{"compound": "CuSiF6", "space_group": "No. 2", "method": "HSE06", "ΔH_f [eV atom⁻¹]": -2.75}